{"compound": "triclinic YPTeSe3", "space_group": "No. 2", "method": "r2SCAN+rVV10 shifted to the HSE06 gap", "calculated absorption edge offset above Eg [eV]": 0.87, "photon energy at which the direct absorption coefficient reaches 10 μm⁻¹ [eV]": 2.75, "direct contribution to the absorption coefficient at 589 nm [per μm]": 0.96, "maximum theoretical PV efficiency for a 0.5-micrometer-thick absorber (direct absorption only) [%]": 15.1}
{"compound": "Rb2NaAgBr4", "space_group": "Imma", "method": "r2SCAN+rVV10 shifted to the HSE06 gap", "n (E ∥ a, λ = 589 nm)": 1.77, "refractive index n along [010] at λ = 589 nm": 1.79, "nc(589 nm)": 1.78}
{"compound": "hexagonal Ba5Ru2O10(10-10)", "space_group": "No. 194", "system": "terminated by half a plane of Ba4O2, with 2 O beneath", "method": "r²SCAN", "occupied surface-state energy referenced to the valence band top [eV]": 0.25, "offset of the empty surface band minimum below the bulk CBM [eV]": 0.35, "direction-averaged surface stress (tensile positive) [N/m]": 1.1}
{"compound": "monoclinic lead(II) sulfide (PbS)", "space_group": "No. 11", "method": "r2SCAN+rVV10", "electron effective mass along the b axis [m_e]": 0.19, "effective electron mass at 23° to the a* axis [m_e]": 0.25, "electron effective mass at 7° from [101] [m_e]": 0.68, "experiment": "PbS (Fm-3m): electron mass = 0.16 m_e (300 K, n-type, 1-17e17 cm-3, apparent Faraday mass assuming spherical energy surfaces, Faraday rotation)"}